First-principles data

crystal	symmetry	system	method	result	expt.
rhombohedral ordered Mg0.8Zn0.2Se	R3m, No. 160	at 1.5 gigapascals	r2SCAN	length of lattice vector a 4.123 Å; c-axis lattice parameter 50.67 Å; D_calc 3.722 g/cm3; mean nearest-neighbor separation 2.513 Å; minimum distance from Mg to its nearest neighbors 2.531 Å; longest Mg bond length in the first coordination shell 2.555 Å	-
Mg3Al2Si3O12	Ia-3d	-	vdW-DF2	length of lattice vector a 11.671 Å	a = 11.459 Å (pyrope, synthetic end member)